compound; space group; functional; result
RuSiZr; P6̄2m; r²SCAN; "imaginary part of the interband dielectric function at 0.5 eV 17; imaginary part of the interband dielectric function at 0.75 eV 22; imaginary part of the interband dielectric function at 1 eV 21; imaginary part of the interband dielectric function at 1.25 eV 23; imaginary part of the interband dielectric function at 1.5 eV 18; imaginary part of the interband dielectric function at 2 eV 27"
Nb₆TiV; Cmmm; r²SCAN; "imaginary part of the interband dielectric function at 3 eV 18; imaginary part of the interband dielectric function at 5 eV 15"
AsHfSe; Immm; r²SCAN; "imaginary part of the interband dielectric function at 3 eV 12; imaginary part of the interband dielectric function at 5 eV 11"
Ge₃Rh₄Y₂Zn; P4̄m2; r²SCAN; "imaginary part of the interband dielectric function at 0.5 eV 79; imaginary part of the interband dielectric function at 0.75 eV 43; imaginary part of the interband dielectric function at 1 eV 35; imaginary part of the interband dielectric function at 1.25 eV 25; imaginary part of the interband dielectric function at 1.5 eV 21; imaginary part of the interband dielectric function at 2 eV 15"
CrSe2; P-3m1; r2SCAN+rVV10; "imaginary part of the interband dielectric function at 0.5 eV 18; imaginary part of the interband dielectric function at 0.75 eV 11; imaginary part of the interband dielectric function at 1 eV 14; imaginary part of the interband dielectric function at 1.25 eV 16; imaginary part of the interband dielectric function at 1.5 eV 8.0; imaginary part of the interband dielectric function at 2 eV 6.6"
Ba₂Ir₃PdSb₄; P4̄m2; r²SCAN; "imaginary part of the interband dielectric function at 0.5 eV 52; imaginary part of the interband dielectric function at 0.75 eV 50; imaginary part of the interband dielectric function at 1 eV 32; imaginary part of the interband dielectric function at 1.25 eV 24; imaginary part of the interband dielectric function at 1.5 eV 16; imaginary part of the interband dielectric function at 2 eV 8.2"
Au₈BaBi₃; P3m1; r²SCAN; "imaginary part of the interband dielectric function at 0.5 eV 53; imaginary part of the interband dielectric function at 0.75 eV 56; imaginary part of the interband dielectric function at 1 eV 55; imaginary part of the interband dielectric function at 1.25 eV 42; imaginary part of the interband dielectric function at 1.5 eV 37; imaginary part of the interband dielectric function at 2 eV 25"
Ag₂AlSn; P4/mmm; r²SCAN; "imaginary part of the interband dielectric function at 3 eV 9.6; imaginary part of the interband dielectric function at 5 eV 3.1"
PtRh₃Sn₂; Pmc2₁; r²SCAN; "imaginary part of the interband dielectric function at 3 eV 12; imaginary part of the interband dielectric function at 5 eV 8.2"
indium; I4/mmm; r²SCAN; "imaginary part of the interband dielectric function at 3 eV 4.2; imaginary part of the interband dielectric function at 5 eV 0.87"
Mg3IrBi; Pmma; r²SCAN; "imaginary part of the interband dielectric function at 3 eV 15; imaginary part of the interband dielectric function at 5 eV 6.6"
AgRh₃Sn₄Sr₂; P4̄m2; r²SCAN; "imaginary part of the interband dielectric function at 0.5 eV 97; imaginary part of the interband dielectric function at 0.75 eV 48; imaginary part of the interband dielectric function at 1 eV 29; imaginary part of the interband dielectric function at 1.25 eV 21; imaginary part of the interband dielectric function at 1.5 eV 13; imaginary part of the interband dielectric function at 2 eV 11"
AgBa₂O₆Te; Fm3̄m; r²SCAN; "imaginary part of the interband dielectric function at 0.5 eV 1.6; imaginary part of the interband dielectric function at 0.75 eV 3.6; imaginary part of the interband dielectric function at 1 eV 2.6; imaginary part of the interband dielectric function at 1.25 eV 1.6; imaginary part of the interband dielectric function at 1.5 eV 4.3; imaginary part of the interband dielectric function at 2 eV 1.8"
NbTi₂V; F4̄3m; r²SCAN; "imaginary part of the interband dielectric function at 0.5 eV 58; imaginary part of the interband dielectric function at 0.75 eV 40; imaginary part of the interband dielectric function at 1 eV 39; imaginary part of the interband dielectric function at 1.25 eV 34; imaginary part of the interband dielectric function at 1.5 eV 22; imaginary part of the interband dielectric function at 2 eV 17"
Ca₂GeZn₅; Cmcm; r²SCAN; "imaginary part of the interband dielectric function at 3 eV 11; imaginary part of the interband dielectric function at 5 eV 5.4"
Au₂Ca₅Ge; I4/mcm; r²SCAN; "imaginary part of the interband dielectric function at 0.5 eV 84; imaginary part of the interband dielectric function at 0.75 eV 42; imaginary part of the interband dielectric function at 1 eV 25; imaginary part of the interband dielectric function at 1.25 eV 14; imaginary part of the interband dielectric function at 1.5 eV 11; imaginary part of the interband dielectric function at 2 eV 16"
Au4Sn2Bi3; C2/m; r2SCAN+rVV10; "imaginary part of the interband dielectric function at 0.5 eV 167; imaginary part of the interband dielectric function at 0.75 eV 91; imaginary part of the interband dielectric function at 1 eV 55; imaginary part of the interband dielectric function at 1.25 eV 40; imaginary part of the interband dielectric function at 1.5 eV 32; imaginary part of the interband dielectric function at 2 eV 20"
IrNi₈; I4/mmm; r²SCAN; "imaginary part of the interband dielectric function at 0.5 eV 126; imaginary part of the interband dielectric function at 0.75 eV 61; imaginary part of the interband dielectric function at 1 eV 43; imaginary part of the interband dielectric function at 1.25 eV 43; imaginary part of the interband dielectric function at 1.5 eV 34; imaginary part of the interband dielectric function at 2 eV 24"
La2PtGe3; Fmmm; r²SCAN; "imaginary part of the interband dielectric function at 3 eV 14; imaginary part of the interband dielectric function at 5 eV 10"
CN₂O₂Y₆; C2/m; r²SCAN; "imaginary part of the interband dielectric function at 0.5 eV 23; imaginary part of the interband dielectric function at 0.75 eV 18; imaginary part of the interband dielectric function at 1 eV 12; imaginary part of the interband dielectric function at 1.25 eV 10; imaginary part of the interband dielectric function at 1.5 eV 8.2; imaginary part of the interband dielectric function at 2 eV 5.5"
Al₄AuLa₂Pt₃; P4̄m2; r²SCAN; "imaginary part of the interband dielectric function at 3 eV 5.9; imaginary part of the interband dielectric function at 5 eV 7.8"
Cu₄MgSc₃; R3̄m; r²SCAN; "imaginary part of the interband dielectric function at 3 eV 8.0; imaginary part of the interband dielectric function at 5 eV 9.3"
Ga₇Pd₅Y; Imm2; r²SCAN; "imaginary part of the interband dielectric function at 3 eV 13; imaginary part of the interband dielectric function at 5 eV 8.5"
Sr2IrCu3Ge4; P-4m2; r²SCAN; "imaginary part of the interband dielectric function at 3 eV 6.9; imaginary part of the interband dielectric function at 5 eV 7.4"
AlCo₄Hf; F4̄3m; r²SCAN; "imaginary part of the interband dielectric function at 0.5 eV 96; imaginary part of the interband dielectric function at 0.75 eV 61; imaginary part of the interband dielectric function at 1 eV 60; imaginary part of the interband dielectric function at 1.25 eV 40; imaginary part of the interband dielectric function at 1.5 eV 24; imaginary part of the interband dielectric function at 2 eV 20"
CaMg₄Pt₂Sr; Amm2; r²SCAN; "imaginary part of the interband dielectric function at 3 eV 6.5; imaginary part of the interband dielectric function at 5 eV 2.9"
GdCuSi; P63/mmc; r²SCAN; "imaginary part of the interband dielectric function at 0.5 eV 25; imaginary part of the interband dielectric function at 0.75 eV 26; imaginary part of the interband dielectric function at 1 eV 26; imaginary part of the interband dielectric function at 1.25 eV 39; imaginary part of the interband dielectric function at 1.5 eV 27; imaginary part of the interband dielectric function at 2 eV 9.0"
Ca2Ni3Rh; R-3m; r²SCAN; "imaginary part of the interband dielectric function at 3 eV 9.5; imaginary part of the interband dielectric function at 5 eV 6.7"
Tl4SeS2; Cmcm; r2SCAN+rVV10; "imaginary part of the interband dielectric function at 3 eV 8.2; imaginary part of the interband dielectric function at 5 eV 9.5"
HfNiRhZn; F4̄3m; r²SCAN; "imaginary part of the interband dielectric function at 0.5 eV 41; imaginary part of the interband dielectric function at 0.75 eV 21; imaginary part of the interband dielectric function at 1 eV 33; imaginary part of the interband dielectric function at 1.25 eV 20; imaginary part of the interband dielectric function at 1.5 eV 15; imaginary part of the interband dielectric function at 2 eV 8.8"
B32 LiZn; -; r²SCAN; "imaginary part of the interband dielectric function at 3 eV 1.1; imaginary part of the interband dielectric function at 5 eV 4.3"
HgTi; P4/mmm; r²SCAN; "imaginary part of the interband dielectric function at 0.5 eV 31; imaginary part of the interband dielectric function at 0.75 eV 17; imaginary part of the interband dielectric function at 1 eV 20; imaginary part of the interband dielectric function at 1.25 eV 20; imaginary part of the interband dielectric function at 1.5 eV 19; imaginary part of the interband dielectric function at 2 eV 18"